Within r2SCAN with HSE06 band edges, a missing Be atom (v_Be) in CdBeS2 in Pna21 (Δμ at the growth limit of lowest defect ΔHf) (remark: further charges may be stable) is found to have an energy of defect formation with the Fermi level at the gap centre of 1.28 eV.

Within PBEsol, Ra2LuBiO6 in Fm-3m is found to have a total (electronic + ionic) dielectric constant of 26.9.